According to SevenNet-0 (machine-learned potential), LaFeGe2 (P21/m) has a unit cell volume of 159.2 Å³ and a number of atoms in the cell of 8. At the GGA-PBEsol level, TaMo₃Ir₂Co₂ (Fmm2) shows a unit cell volume of 444.2 Å³ and a number of atoms in the cell of 32. According to r²SCAN, CaCo₂SiP (I4mm) has a unit cell volume of 143.0 Å³, a number of formula units Z of 2 and a volume per atom of 14.30 Å³. At the r²SCAN level, AcCuSe2 (P21/c) shows a unit cell volume of 402.1 Å³ and a number of atoms in the cell of 16. According to PET-OMat-S (machine-learned potential), olivine lithium manganese phosphate (remark: not the ground state) has a unit cell volume of 312.3 Å³, a number of atoms in the cell of 28 and a volume per atom of 11.15 Å³. According to r²SCAN, Y₅IrIn₂ (Pnma) has a unit cell volume (32 atoms) of 873.0 Å³ and a volume per atom of 27.28 Å³. At the GGA-PBEsol level, K₃NaTe₂O₆ (P3̄) shows a unit cell volume of 217.1 Å³ and a number of formula units Z of 1. At the PET-MAD-S 1.6 (machine-learned potential) level, SrCa₃Ag₆Ge₂ (R3m) shows a unit cell volume (hexagonal axes) of 791.4 Å³ and a number of formula units Z of 3. According to r²SCAN, Ca₃Co₄Ge₄ (I4̄3m) has a unit cell volume of 384.8 Å³ and a number of atoms in the cell of 22. According to HSE12, Sc₃AlN (P6₃/mmc) has a unit cell volume of 177.1 Å³ and a number of formula units Z of 2. At the HSE level, Sr₄SnSi (R3̄m) shows a unit cell volume (hexagonal axes) of 1438 Å³ and a number of formula units Z of 6. According to HSE, BaCaAg2SeTeF2 (Imm2) has a unit cell volume of 706.8 Å³ and a number of formula units Z of 4. According to PET-OMAD-S (machine-learned potential), Mg₂Cd₂TeSe₃ (Pm) has a unit cell volume of 458.8 Å³, a number of formula units Z of 2 and a volume per atom of 28.67 Å³. At the r2SCAN+U level, PbVO₃ (P2₁/m) shows a unit cell volume (10 atoms) of 149.0 Å³. According to GGA-PBEsol, Y₄AsTe₃ (Cmmm) has a unit cell volume of 434.2 Å³ and a number of formula units Z of 2. According to r²SCAN, ScHfMn₃Co (Cm) has a unit cell volume (12 atoms) of 180.8 Å³ and a volume per atom of 15.07 Å³. According to r2SCAN+U, Li₃Cu₃MgNiO₈ (R3̄m) has a unit cell volume (hexagonal axes, Z = 3) of 420.0 Å³ and a volume per atom of 8.750 Å³. According to OFR2, ZrAs (zirconium monoarsenide) (R3m) has a unit cell volume (hexagonal axes) of 241.5 Å³, a number of formula units Z of 6 and a volume per atom of 20.13 Å³. According to rev-vdW-DF2, B1 sodium bromide has a unit cell volume of 212.2 Å³ and a number of atoms in the cell of 8. At the r2SCAN+D4 level, vacancy-ordered double perovskite rubidium hexabromostannate shows a unit cell volume of 1216 Å³ and a number of atoms in the cell of 36. At the GGA-PBEsol level, ordered Hg₀.₂₅Zn₀.₇₅Ba₀.₅Ca₀.₅O₂ (P4/mmm) shows a unit cell volume of 239.4 Å³ and a number of atoms in the cell of 16. According to r2SCAN+U+rVV10, szmikite (MnSO₄·H₂O) has a unit cell volume of 375.5 Å³, a number of formula units Z of 4 and a volume per atom of 10.43 Å³. At the SevenNet-l3i5+D3(BJ) (machine-learned potential) level, Y₂ZnHfO₆ (C2/m) shows a unit cell volume (Z = 2) of 253.2 Å³. At the r2SCAN+U+rVV10 level, KCuVCl₆ (C2) shows a unit cell volume (Z = 2) of 458.3 Å³. According to GGA-PBE, Y₂ScIn₃ (P3̄m1) has a unit cell volume of 152.4 Å³ and a number of atoms in the cell of 6. According to GGA-PBEsol, Ba₄Ag₃Ge₂₀ (Pm3̄n) has a unit cell volume (Z = 2) of 1261 Å³ and a volume per atom of 23.36 Å³. According to r²SCAN, Sr2Ir2In (Immm) has a unit cell volume of 244.9 Å³ and a number of formula units Z of 2. At the rVV10 level, PbGeSi₆C₆Sn₂ (Pm) shows a unit cell volume of 257.8 Å³, a number of formula units Z of 1 and a volume per atom of 16.11 Å³. According to PET-OMAD-S (machine-learned potential), WCrO6 (P4cc) has a unit cell volume of 203.9 Å³, a number of atoms in the cell of 16 and a volume per atom of 12.74 Å³. At the GGA-PBEsol level, ZnSc₂Se₂Te₂ (C2) shows a unit cell volume of 422.0 Å³ and a number of atoms in the cell of 14. At the PET-OMAD-S (machine-learned potential) level, ordered Hg₀.₂Zn₀.₈S₀.₄Te₀.₆ (Cm) shows a unit cell volume of 506.5 Å³ and a number of atoms in the cell of 20. According to optB88-vdW, Ba₄TeSI₂ (P2/m) has a unit cell volume (8 atoms) of 329.3 Å³.